Simulation summary

We ran r2SCAN+rVV10 on C17H16ClNO (P2_1, No. 4) and found that its volume of the unit cell (72 atoms) is 691.2 Å³.

We ran r2SCAN+U on Cs2LiCeI6 (Fm-3m, No. 225) and found that its cell volume V is 1817 Å³ and its number of atoms in the cell is 40.